{"compound": "BeCd4Se3Te2", "space_group": "Imm2, No. 44", "method": "hybrid DFT (HSE06)", "theoretical bandgap energy [eV]": 1.40}
{"compound": "YCmZr2O7", "space_group": "Imma, No. 74", "method": "DFT (r2SCAN)", "theoretical bandgap energy [eV]": 2.78}
{"compound": "BaGaSnH", "space_group": "P3m1, No. 156", "method": "hybrid DFT (HSE06)", "theoretical bandgap energy [eV]": 0.87}
{"compound": "MnZrO3", "space_group": "R3c, No. 161", "method": "DFT (r2SCAN)", "theoretical bandgap energy [eV]": 2.87}
{"compound": "PbSn2O6", "space_group": "P4_2/mnm, No. 136", "method": "hybrid DFT (HSE06)", "theoretical bandgap energy [eV]": 1.69}
{"compound": "Ba2ErSbO6", "space_group": "Fm-3m", "method": "hybrid DFT (HSE06)", "remark": "4f levels left out", "theoretical bandgap energy [eV]": 5.67}
{"compound": "CdGe0.375Si0.625As2", "space_group": "I-42d", "system": "random alloy", "method": "hybrid DFT (HSE06)", "theoretical bandgap energy [eV]": 1.11}
{"compound": "NaCo2F6", "space_group": "P312, No. 149", "method": "r²SCAN+U", "theoretical bandgap energy [eV]": 0.95}